DFT results

YCu₂ScSe₄ [No. 156] by DFT-HSE06 -> unit-cell volume 178.7 Å³, number of atoms in the cell 8